At the HSE level, Nb5Pt (space group C2/m) shows an incompressibility of 207 GPa.